Simulation summary

W-Os-Ir compound WOs2Ir (#63); r²SCAN; magnetic moment: 0.00 μB/formula unit
CdHgAsBr (#51); r2SCAN+rVV10; magnetic moment: 0.00 μB/formula unit